Calculated properties

Task: estimate the Boltzmann equation in PBEsol result for BaS₂ in C2/c, monoclinic (temperature: 300).
Answer: average phonon thermal conductivity at 300 K from Boltzmann transport with the PBEsol functional 2.45 W/(m·K), smallest principal value of the PBEsol BTE lattice thermal conductivity tensor at 300 K 2.07 W/(m·K), κL,max/κL,min at 300 K from the PBEsol phonon BTE 1.30, PBEsol-BTE average phonon linewidth normalized by frequency at 300 K 2.9 % and relative contribution of phonon coherences to the lattice thermal conductivity at 300 K (BTE, PBEsol) 4 %

Task: estimate the rev-vdW-DF2 result for Zr₂AsTe₂ in R3̄m, rhombohedral.
Answer: total magnetic moment per atom 0.00 μB per atom